DFT results

ZrS2 (zirconium disulfide) (space group R-3m), +2% biaxial strain in the (0001) plane by rev-vdW-DF2 → volume 23.5 Å^3/atom
27R-silicon carbide, B atom occupying a C lattice site (BC), site 3a at 0 0 0.03, in the growth that favours it most by r²SCAN with HSE06 band edges → formation energy (charge +1, Fermi level at VBM) 1.55 eV, formation energy (charge 0, Fermi level at VBM) 1.93 eV, formation energy (charge -1, Fermi level at VBM) 2.97 eV
Y2CrO6 (space group I-42m) by r2SCAN → ε(0) 12.5
Ba2Au4Zn3In (space group P-4m2) by r2SCAN → Ba 5d partial density of states at the Fermi level per eV per Ba atom 0.61, Au 5d partial density of states at the Fermi level per eV per Au atom 0.055, Zn 3d partial density of states at the Fermi level per eV per Zn atom 0.005, In 5s partial density of states at the Fermi level per eV per In atom 0.037, In 5p partial density of states at the Fermi level per eV per In atom 0.98
Mg2CdBN3 (space group P63/mmc), on the lattice of Mg2ZnBN3 by HSE06 → calculated min. direct gap 0.499 eV
Y5Ni2Bi (space group I4/mcm) by r2SCAN → root mean square atomic displacement (Y, ∥ c, 298 K) 0.109 Å, rms thermal displacement of Y atoms normal to the c axis at 298 K 0.130 Å, root mean square atomic displacement (Ni, ∥ c, 298 K) 0.109 Å, rms thermal displacement of Ni atoms normal to the c axis at 298 K 0.124 Å, root mean square atomic displacement (Bi, ∥ c, 298 K) 0.092 Å, rms thermal displacement of Bi atoms normal to the c axis at 298 K 0.108 Å
CaSc2Se4 (space group P2/m), at 600 K by r²SCAN+rVV10 → median velocity of phonons carrying heat along the worst-conducting direction 1.4 km s⁻¹, median τph (heat carriers, lowest-κ direction) 6.3 ps
TlAuBr2Cl2 (space group C2/c) by r²SCAN+rVV10 → EFG tensor eigenvalue Vzz for Cl 26.5 ×10²¹ V/m², asymmetry parameter of the electric field gradient at Cl 0.11, magnitude of the Cl quadrupole coupling constant 52.3 MHz, highest pure quadrupole resonance frequency of chlorine 26.2 MHz
CuAu-I ordered In0.5Ga0.5As, S atom occupying an As lattice site next to an In vacancy (SAs–VIn), an ordered alloy by HSE06 → (0/-) CTL above the VBM 0.15 eV, (0/-) CTL below the CBM 0.48 eV, (-/2-) CTL above the VBM 0.48 eV, (-/2-) CTL below the CBM 0.15 eV
ordered Ba0.5Sr0.5RuO4 (space group R-3) by r2SCAN → distance to the convex hull 78 meV/atom, cohesive energy per atom 5.00 eV atom⁻¹, crystal density 4.72 g/cm^3
HfZr2Pd (space group P4/mmm) by r2SCAN → volume 20.4 Å^3/atom
TlCdBiCl6 (space group P312) by PBEsol → lowest optical phonon frequency at Γ (imaginary shown as negative) 27.09 cm⁻¹, mean clamped-ion dielectric constant 3.748, long-wavelength index of refraction (isotropic average) 1.936, optical anisotropy Δn (ne − no) -0.089